Computed values

We ran MACE-MPA-0 (machine-learned potential) on orthorhombic Mg2SrO3 (space group No. 71) and found that its cell volume (Z = 2) is 150.9 Å³.

When gamma-gallium monoselenide is calculated with r²SCAN+D4, the cell volume (hexagonal axes) is 295.7 Å³ and the number of atoms in the cell is 12.